First-principles data

r²SCAN run on MnCoGe in P6₃/mmc (remark: doubtful) finished: unit cell volume = 76.41 Å³, number of formula units Z = 2
SevenNet-0 (machine-learned potential) run on MgCd2ZnTe4 in R3m finished: unit cell volume (hexagonal axes) = 819.9 Å³, number of formula units Z = 3
LAK run on HfPtPd2 in I4/mmm finished: volume of the conventional unit cell (8 atoms) = 134.6 Å³
r²SCAN run on AcNiO3 in Pm-3m finished: unit cell volume (5 atoms) = 59.00 Å³
HSE run on Co2ZrGe2 in I4/mmm finished: cell volume (10 atoms) = 142.1 Å³
r²SCAN+D3(BJ) run on Li₂TiBr₆ in P-31m finished: unit cell volume (9 atoms) = 225.1 Å³, volume per atom = 25.01 Å³
HSE run on RbY₂TlSe₄ in P-6m2 finished: conventional cell volume (8 atoms) = 239.1 Å³, volume per atom = 29.88 Å³
GGA-PBEsol run on Sn₃Ge₃Si₂ in R3m finished: cell volume V (hexagonal axes) = 630.0 Å³, number of formula units Z = 3
r²SCAN+rVV10 run on Co₃InC in Pm-3m (remark: doubtful: a missing or small moment may come from starting with too little spin, or none) finished: unit cell volume = 54.09 Å³, number of atoms in the cell = 5, volume per atom = 10.82 Å³
MACE-MPA-0 (machine-learned potential) run on BaSi2 in P6/mmm finished: conventional cell volume = 76.95 Å³, number of formula units Z = 1, volume per atom = 25.65 Å³
r²SCAN run on HfZrN in P3m1 finished: conventional cell volume (Z = 1) = 47.85 Å³, volume per atom = 15.95 Å³
optPBE-vdW run on Nb3Pd in Pm-3n finished: cell volume = 140.7 Å³, number of formula units Z = 2, volume per atom = 17.59 Å³
r²SCAN run on In7Bi in I4/mmm finished: unit-cell volume (Z = 2) = 437.6 Å³
r²SCAN+rVV10 run on Cs₂Cu₂MgI₃Br₃ in P2₁/m finished: conventional cell volume (22 atoms) = 733.5 Å³
PET-MAD-S 1.6+D3(BJ) (machine-learned potential) run on W4S3Se5 in P3m1 finished: cell volume = 235.8 Å³, number of formula units Z = 1, volume per atom = 19.65 Å³
r²SCAN run on Zr₃Mo₂Co₂Si₂ in P-6m2 finished: unit cell volume = 439.0 Å³, number of atoms in the cell = 27, volume per atom = 16.26 Å³
r²SCAN run on Ag₂MgSiSe₄ in Pc finished: volume of the conventional unit cell (Z = 2) = 402.6 Å³
r²SCAN+rVV10 run on CO2 in Pa-3 finished: volume of the conventional unit cell = 161.2 Å³, number of formula units Z = 4, volume per atom = 13.43 Å³
TM run on Heusler TiCo₂Al finished: cell volume V = 193.0 Å³, number of atoms in the cell = 16
r²SCAN run on Nb₉Ga₄C₈ in R-3m finished: volume of the conventional unit cell (hexagonal axes, 63 atoms) = 821.5 Å³
LDA run on GaAlNAs in P3m1 finished: unit cell volume (Z = 1) = 63.01 Å³
r²SCAN run on TiMnGe in P-62m finished: unit cell volume = 137.2 Å³, number of formula units Z = 3
PET-OMat-S (machine-learned potential) run on SrCuZn in P-62m finished: unit cell volume (Z = 3) = 204.2 Å³
r²SCAN+U run on Mn4O7 in R-3 finished: conventional cell volume (hexagonal axes) = 713.5 Å³, number of atoms in the cell = 66